DFT results

compound  space group  case  method  remark  formation energy from the elements [eV per atom]  observed
Ba3Ag2Sn9  #71  -  r2SCAN meta-GGA  -  -0.36  -
Sr2Cu(BO3)2  #12  -  r2SCAN meta-GGA  -  -2.62  -
ScPdCuNi3  #160  -  DFT (PBEsol)  -  -0.38  -
Ag2GaAl2  #164  -  DFT (PBEsol)  -  0.03  -
CaZn2O3  #71  -  SevenNet-l3i5 (machine-learned potential)  -  -1.82  -
Ba4MgAg3  #25  -  r2SCAN meta-GGA  -  -0.19  -
Au5Ag  #189  -  r²SCAN+SOC  -  -0.03  -
RbNi2In9  #191  -  r²SCAN+rVV10  -  -0.20  -
Cu3Ag3Sn2  Pmm2  1 + 1 superlattice  AM05  doubtful: it includes the strain energy of another functional's geometry  0.03  -
Pb2In2S3Po2  P-3m1  -  rVV10  -  -0.41  -
LaCeCu2Si2  #164  periodic 1/1 multilayer  MACE-MPA-0 (machine-learned potential)  -  -0.60  -
Zr2VAu  P4/mmm  -  HSE06 hybrid DFT  doubtful: it includes the strain energy of another functional's geometry  -0.21  -
KGaH4  P42/nmc  -  r2SCAN meta-GGA  -  -0.24  -
Ta3AlC2  #194  -  r2SCAN meta-GGA  -  -0.65  -
Sr2O5I  C2  -  DFT-LDA  doubtful: it includes the strain energy of another functional's geometry  -2.11  -
Ba3Al2P4  #15  -  r²SCAN+rVV10  -  -1.18  -
Sr2ScO3F  P4/nmm  -  HSE06 hybrid DFT  -  -3.43  -
Li4CePu3S8  R-3m  -  r2SCAN meta-GGA  -  -1.95  -
Ti5Al4  #193  -  r2SCAN meta-GGA  -  -0.38  -
Al3Ni2  #65  -  SevenNet-l3i5 (machine-learned potential)  -  -0.58  Al3Ni2 (P-3m1): formation enthalpy -67.5 kcal/mol (298 K)
Ca2Ni2P  #15  -  r2SCAN meta-GGA  -  -0.59  -
Ba3Sn4P6  #11  -  r²SCAN+rVV10  -  -0.69  -
Pd3Au4Cu  #12  -  PET-MAD-S 1.6 (machine-learned potential)  -  -0.08  -
Cu2C3S3  #2  -  WC  doubtful: it includes the strain energy of another functional's geometry  0.06  -